{"compound": "tetragonal Ba2Zn4SnSi3", "space_group": "P-4m2, No. 115", "method": "r2SCAN", "CIELAB lightness": 76, "CIE a*": 0.00, "b* coordinate in CIELAB colour space": -5, "chroma C*": 5}
{"compound": "rhombohedral Mg3Ni2Sn2", "space_group": "R-3m, No. 166", "method": "r2SCAN", "CIELAB lightness": 79, "CIE a*": -2, "b* coordinate in CIELAB colour space": 3, "chroma C*": 4}
{"compound": "rhombohedral Ta2V3Ge", "space_group": "R-3m, No. 166", "method": "r2SCAN", "CIELAB lightness": 81, "CIE a*": -3, "b* coordinate in CIELAB colour space": 5, "chroma C*": 6}
{"compound": "cubic Sr2GaTcO6", "space_group": "Fm-3m, No. 225", "method": "r2SCAN", "CIELAB lightness": 46, "CIE a*": -1, "b* coordinate in CIELAB colour space": -8, "chroma C*": 8}
{"compound": "tetragonal TaIrAl", "space_group": "I4mm, No. 107", "method": "r2SCAN", "CIELAB lightness": 75, "CIE a*": 2, "b* coordinate in CIELAB colour space": 2, "chroma C*": 3}
{"compound": "orthorhombic Y2SbSe", "space_group": "Pmmn, No. 59", "method": "r2SCAN+rVV10", "CIELAB lightness": 59, "CIE a*": -3, "b* coordinate in CIELAB colour space": -8, "chroma C*": 9}
{"compound": "hexagonal MgAgZn", "space_group": "P-6m2, No. 187", "method": "r2SCAN", "CIELAB lightness": 86, "CIE a*": 0.00, "b* coordinate in CIELAB colour space": -5, "chroma C*": 5}
{"compound": "tetragonal Fe2IrZn", "space_group": "P4/mmm, No. 123", "method": "r2SCAN", "CIELAB lightness": 83, "CIE a*": 1, "b* coordinate in CIELAB colour space": 5, "chroma C*": 5}
{"compound": "rhombohedral Mg2PdSi", "space_group": "R3m, No. 160", "method": "r2SCAN", "CIELAB lightness": 71, "CIE a*": 4, "b* coordinate in CIELAB colour space": -5, "chroma C*": 7}
{"compound": "cubic TiNiPtIn", "space_group": "F-43m, No. 216", "method": "r2SCAN", "CIELAB lightness": 75, "CIE a*": 3, "b* coordinate in CIELAB colour space": -2, "chroma C*": 4}
{"compound": "monoclinic La4Ni2Zn3", "space_group": "P2/m, No. 10", "method": "r2SCAN", "CIELAB lightness": 81, "CIE a*": 0.00, "b* coordinate in CIELAB colour space": 2, "chroma C*": 2}
{"compound": "orthorhombic Y2Se5", "space_group": "Cmcm, No. 63", "method": "r2SCAN+rVV10", "CIELAB lightness": 82, "CIE a*": -8, "b* coordinate in CIELAB colour space": 39, "chroma C*": 39}